First-principles data

Within HSE06 + SOC, SiS [Cmc21] is found to have a undoped conductivity over relaxation time (600 K) of 0.0019 ×10¹⁸ per Ω m s and a undoped conductivity over relaxation time (900 K) of 0.050 ×10¹⁸ per Ω m s.
SrRuP [P4/nmm] was studied in SevenNet-0 (machine-learned potential), where its bulk modulus equals 40 GPa.
TlGd(SeO$_4$)$_2$ [P$\bar{3}$m1] was studied in DFT-r2SCAN, where its electron density of states mass equals 0.62 m_e, its effective density of conduction states at 300 K equals 1.2e+19 per cm³, its distance to the next conduction band of its spin equals 1.18 eV, its distance to the conduction bottom of the other spin equals 0.14 eV, its hole mass equals 12 m_e and its hole density of states mass equals 18 m_e.
Pb$_2$ZrTiO$_6$ (PZT 50/50) [P4mm] was studied in DFT-r2SCAN (remark: signs depend on the cell's orientation), where its electrons' part of the Pockels coefficient (r51) equals 1.38 pm/V, its electrons' part of the Pockels coefficient (r13) equals 1.30 pm/V and its electrons' part of the Pockels coefficient (r33) equals -0.06 pm/V.
Within r²SCAN+rVV10, CsNa2As [Pmmn] is found to have a hole mass (along a) of 0.49 m_e, a hole mass (along b) of 2.5 m_e and a hole mass (along c) of 8.8 m_e.
Within r²SCAN+rVV10 shifted to the HSE06 gap, C34H28O16 [P-1] is found to have a theoretical onset above band gap of 0.01 eV, an onset of direct absorption at 10 per μm of 3.07 eV, a direct absorption at 589 nm of 2.0 per μm and an efficiency of an ideal solar cell 0.5 μm thick by direct absorption of 20.0 %.
AgVF$_6$ [R$\bar{3}$] was studied in HSE12, where its volume equals 16.7 Å³/atom.
Cr$_2$Ga$_2$Se$_3$S$_3$ [Cm] was studied in vdW-DF2, where its formation energy equals -0.67 eV/atom.
Within r²SCAN+U, WMoF6 [R-3] is found to have a formation energy of -2.65 eV/atom.
Au$_2$Cu$_3$ [I4/mmm] was studied in EAM (force field), where its lowest optical phonon at the zone centre (negative if imaginary) equals 77.39 cm⁻¹.
Within r²SCAN+rVV10, EuCuScTe$_3$ [Cmcm] is found to have a field gradient Vzz (Eu) of -4.61 ×10²¹ V/m², a field gradient's asymmetry (Eu) of 0.20, a quadrupole coupling size (Eu) of 101 MHz, a highest NQR line (Eu) of 29.9 MHz, a field gradient Vzz (Cu) of 0.55 ×10²¹ V/m² and a field gradient's asymmetry (Cu) of 0.22.
Within DFT-r2SCAN, Sr$_2$Ga$_7$Sn [P$\bar{4}$m2] is found to have a mean interband ε2 from 800 to 2500 nm of 25.
Within r²SCAN+D3(BJ), RbSc$_2$Cl$_7$ [Cmmm] (+1.5% isotropic strain within the (001) plane) is found to have a lowest optical phonon at the zone centre (negative if imaginary) of 44.90 cm⁻¹, a mean electronic relative permittivity of 3.437 and a long-wavelength refractive index (mean over directions) of 1.854.
Ba$_2$Cu$_3$GaSn$_4$ [P$\bar{4}$m2] was studied in DFT-r2SCAN, where its resistivity times mean free path along worst axis equals 47.0 ×10⁻¹⁶ Ω m².
Within GAM, BaMgPd$_2$Zn$_2$ [P$\bar{3}$m1] (remark: without LO-TO splitting) is found to have a highest zone-center phonon of 229 cm-1.
V$_3$S$_5$ [P1] was studied in r²SCAN+U and PBEsol+U (remark: signs depend on the cell's orientation), where its piezoelectric strain coefficient (d21) equals 0.3 pC/N, its piezoelectric strain coefficient (d22) equals -12.9 pC/N, its piezoelectric strain coefficient (d23) equals 3.7 pC/N, its piezoelectric strain coefficient (d24) equals 4.3 pC/N, its piezoelectric strain coefficient (d25) equals -1.9 pC/N and its piezoelectric strain coefficient (d26) equals -2.0 pC/N.